Calculated properties

V12Ga3P (space group Pmmm)
functional: DFT (r2SCAN)
unit cell volume: 212.8 Å³
number of formula units Z: 1

Mo3Ru4NiB2 (space group P4/mbm)
functional: DFT-PBE
volume of the conventional unit cell (Z = 2): 250.8 Å³
volume per atom: 12.54 Å³

Hf2ZrAs (space group P42/n)
functional: DFT (r2SCAN)
volume of the conventional unit cell (32 atoms): 645.8 Å³

WMoGe2Si2 (space group Amm2)
functional: DFT (r2SCAN)
cell volume V: 170.5 Å³
number of formula units Z: 2

La2SbSe (space group R-3m)
functional: DFT (r2SCAN)
volume of the conventional unit cell (hexagonal axes, 12 atoms): 382.1 Å³
volume per atom: 31.84 Å³

InAl2B2As5 (space group Imm2)
functional: DFT (r2SCAN)
conventional cell volume: 394.8 Å³
number of atoms in the cell: 20

theta-Al2Cu (space group I4/mcm)
functional: r²SCAN+D3(BJ)
volume of the unit cell (12 atoms): 169.5 Å³

ScSbO4 (space group P21/c)
functional: MACE-MPA-0 (machine-learned potential)
unit cell volume (Z = 2): 146.7 Å³

epsilon-TiO
functional: DFT (LDA)
conventional cell volume (Z = 3): 59.15 Å³

K4Zn2OS3 (space group Cm)
functional: DFT (r2SCAN)
unit cell volume: 473.2 Å³
number of formula units Z: 2
volume per atom: 23.66 Å³

V3WAl2C2 (space group P3m1)
functional: PET-OMAD-S (machine-learned potential)
volume of the unit cell: 96.58 Å³
number of formula units Z: 1

(PSCl3)(SCl3)(PCl6) (space group P3m1)
functional: r²SCAN+D4
conventional cell volume: 506.9 Å³
number of atoms in the cell: 16

MgZn5P4 (space group P-42m)
functional: DFT-PBE
cell volume: 191.1 Å³
number of formula units Z: 1

RbTlFeCrVO5(PO4) (space group C2/m)
functional: r²SCAN+U
volume of the conventional unit cell (60 atoms): 888.0 Å³
volume per atom: 14.80 Å³

Ni3BiN (space group P3)
functional: r²SCAN+rVV10
unit cell volume: 289.8 Å³
number of formula units Z: 4

Sr2Au2Bi (space group Cmmm)
functional: HSEsol
unit cell volume: 275.2 Å³
number of atoms in the cell: 10

CoGa4 (space group R-3m)
functional: DFT (r2SCAN)
volume of the conventional unit cell (hexagonal axes, 15 atoms): 248.4 Å³

A-type Nd2O3
functional: MACE-MPA-0 (machine-learned potential)
unit cell volume: 78.14 Å³
number of formula units Z: 1

ZrTaCo2Ni2 (space group Imm2)
functional: PET-OMat-S (machine-learned potential)
cell volume: 159.3 Å³
number of atoms in the cell: 12
volume per atom: 13.27 Å³

Sr8Mn7TaSe8O48 (space group C2)
functional: r²SCAN+U
volume of the conventional unit cell: 1835 Å³
number of formula units Z: 2
volume per atom: 12.74 Å³

Y3Ru2In (space group P4/mmm)
functional: hybrid DFT (HSE06)
conventional cell volume (6 atoms): 130.9 Å³

LiNbO3-type MgSnO3
functional: DFT (r2SCAN)
unit cell volume (hexagonal axes, 30 atoms): 333.6 Å³
volume per atom: 11.12 Å³

ZnGa (space group R-3m)
functional: DFT-PBEsol
cell volume (hexagonal axes, Z = 3): 95.22 Å³

karrooite (MgTi2O5)
functional: rev-vdW-DF2
cell volume (Z = 4): 366.7 Å³

MoAs2 (space group C2/m)
functional: vdW-DF3-opt1
cell volume V: 203.4 Å³
number of formula units Z: 4

diamond-cubic Ge
functional: DFT-PBE
unit cell volume (8 atoms): 191.1 Å³
volume per atom: 23.89 Å³

RbMg4Sb3 (space group P4/mmm)
functional: DFT-PBEsol
volume of the unit cell (8 atoms): 243.3 Å³

Gd2Y3P4 (space group C2/m)
functional: DFT (r2SCAN)
unit-cell volume: 453.1 Å³
number of atoms in the cell: 18
volume per atom: 25.17 Å³

B1 InN
functional: CHGNet 0.3.0 (machine-learned potential)
conventional cell volume (Z = 4): 105.6 Å³

RbCsSc2Se4 (space group P-6m2)
functional: PET-MAD-S 1.6 (machine-learned potential)
unit-cell volume: 227.3 Å³
number of formula units Z: 1

Cu8Ga (space group I4/mmm)
functional: DFT-PBEsol
unit cell volume: 212.1 Å³
number of atoms in the cell: 18

CaTl2SiSe4 (space group I-42m)
functional: hybrid DFT (HSE06)
cell volume (Z = 2): 458.9 Å³